DFT results

| formula | symmetry | theory | result |
|---|---|---|---|
| La2STeH2 | P-3m1 | DFT (r2SCAN) | cell volume V (6 atoms) 123.0 Å³ |
| Sr6In3Al | P21/m | DFT (r2SCAN) | cell volume V 714.2 Å³; number of atoms in the cell 20 |
| Y4Ga2N | I4/mmm | DFT (r2SCAN) | cell volume V (Z = 2) 326.2 Å³; volume per atom 23.30 Å³ |
| SiSn | C2/c | RPBE | cell volume V 453.3 Å³; number of atoms in the cell 16 |
| LaScAl2O6 | R32 | DFT (PBEsol) | cell volume V (hexagonal axes, Z = 3) 305.9 Å³ |
| KGaSe3 | Cmc21 | PET-OMAD-S (machine-learned potential) | cell volume V (Z = 4) 536.5 Å³ |
| NbNi2 | Cmcm | r²SCAN+rVV10 | cell volume V (12 atoms) 154.3 Å³ |
| Cs2KRbSe6 | Cm | hybrid DFT (HSE06) | cell volume V 734.3 Å³; number of formula units Z 2 |
| V3Nb3Si2 | R32 | DFT (PBEsol) | cell volume V (hexagonal axes, Z = 3) 347.6 Å³ |
| Na2In2GeS6 | Cc | DFT (r2SCAN) | cell volume V (Z = 4) 1133 Å³ |
| MgSi | P-1 | DFT (PBEsol) | cell volume V 223.2 Å³; number of formula units Z 6; volume per atom 18.60 Å³ |
| Sr2MgGeN | P4/mmm | DFT (r2SCAN) | cell volume V 116.6 Å³; number of formula units Z 1 |
| PtGeF6 | R-3 | DFT (r2SCAN) | cell volume V (hexagonal axes) 305.0 Å³; number of formula units Z 3 |
| KBiO3 | R-3c | DFT (r2SCAN) | cell volume V (hexagonal axes) 437.4 Å³; number of atoms in the cell 30 |
| Cu2NiTe2 | P21/m | DFT (r2SCAN) | cell volume V 188.7 Å³; number of formula units Z 2 |
| RbTl3I4 | Cmmm | r²SCAN+rVV10 | cell volume V (Z = 2) 698.4 Å³ |
| Ga5P3As2 | R3m | DFT (PBEsol) | cell volume V (hexagonal axes) 632.5 Å³; number of atoms in the cell 30; volume per atom 21.08 Å³ |
| Gd2UO6 | P-3m1 | DFT (r2SCAN) | cell volume V 118.5 Å³; number of atoms in the cell 9 |
| In7GaP5Sb3 | R3m | DFT (PBEsol) | cell volume V (hexagonal axes) 1341 Å³; number of atoms in the cell 48; volume per atom 27.93 Å³ |
| InN | - | SCAN | cell volume V (4 atoms) 62.08 Å³; volume per atom 15.52 Å³ |
| ThIrGa | P-62m | DFT (r2SCAN) | cell volume V 185.0 Å³; number of atoms in the cell 9; volume per atom 20.55 Å³ |
| TaNbS2 | P-31m | DFT (PBEsol) | cell volume V 180.3 Å³; number of formula units Z 3 |
| CaCO3 | P212121 | DFT (PBE) | cell volume V 254.4 Å³; number of formula units Z 4; volume per atom 12.72 Å³ |
| ThMnGe2 | Cmcm | DFT (r2SCAN) | cell volume V 325.8 Å³; number of formula units Z 4 |
| C8H18Cl4Si2 | P-1 | r²SCAN+rVV10 | cell volume V (Z = 1) 359.7 Å³ |
| VO2 | Pbcn | r²SCAN+U | cell volume V 117.1 Å³; number of formula units Z 4; volume per atom 9.760 Å³ |
| CsLiMgTe2 | C2/m | hybrid DFT (HSE06) | cell volume V 701.8 Å³; number of formula units Z 4 |
| BP | P-6m2 | rev-vdW-DF2 | cell volume V (4 atoms) 63.58 Å³ |
| polar orthorhombic ZrO2 | - | DFT (r2SCAN) | cell volume V 136.7 Å³; number of atoms in the cell 12; volume per atom 11.39 Å³ |
| Ge5Si | P3m1 | DFT (r2SCAN) | cell volume V (Z = 1) 133.9 Å³; volume per atom 22.32 Å³ |
| Mg2VO3 | Immm | r²SCAN+U | cell volume V 114.8 Å³; number of atoms in the cell 12 |
| RuRh2Pt6 | C2/m | r²SCAN+SOC | cell volume V (Z = 2) 265.1 Å³ |